{"formula": "Mn₂O₂(SeO₄)", "sg": "C2", "xc": "r²SCAN+U+rVV10", "density [g/cc]": 4.65, "decomposition energy ΔEd (compound minus competing phases) [meV per atom]": 103}